- Sr₁₁Sb₁₀ in Immm, No. 71: r2SCAN+rVV10 calculated bandgap 0.00 eV
- ordered Ba₀.₅Sr₀.₅Mg₂N₂ in P-3m1, No. 164: HSE06 hybrid DFT calculated bandgap 1.96 eV
- TlMnAuCl6 in C2: HSE06 hybrid DFT calculated bandgap 1.59 eV
- ordered Ge₀.₄Sn₀.₆S₀.₈Se₁.₂ in P3m1, No. 156: rev-vdW-DF2 (remark: doubtful: it relaxed to a cell whose proportions differ from the given one's by over 8%) calculated bandgap 0.00 eV
- CdAl₄As₄S in R3m, No. 160: DD-RSH-CAM with spin-orbit coupling calculated bandgap 2.35 eV
- melilite-type Na₂LiBe₂F₇: HSE06 hybrid DFT calculated bandgap 9.44 eV
- Hf₅C₄N in C2/m, No. 12, (100) face, film thickness 4.7 Å: HSE06 hybrid DFT calculated bandgap 0.00 eV
- In₂GaAs₂Sb in P-3m1, No. 164, (10-10) face, film thickness 6.8 Å: DFT (PBEsol) calculated bandgap 0.00 eV
- Li₆AgAuO₂ in P-6m2, No. 187: r2SCAN50 calculated bandgap 1.68 eV
- UPAs in P4/nmm, No. 129: AM05 calculated bandgap 0.00 eV
- PbGaBO4 in Pnma: B3LYP calculated bandgap 4.75 eV
- CsLiOsCl6 in P312: r2SCAN+rVV10 calculated bandgap 0.38 eV
- Tl₂MnTeO₆ in P-31c, No. 163: r2SCAN meta-GGA calculated bandgap 1.73 eV
- ScMnAsO in P4/nmm, No. 129: optB88-vdW calculated bandgap 0.00 eV
- CoGa₂Cl₈ in C2/c, No. 15: r2SCAN+U+rVV10 calculated bandgap 3.24 eV
- Ba2SnS4 in Ama2: r2SCAN meta-GGA calculated bandgap 2.99 eV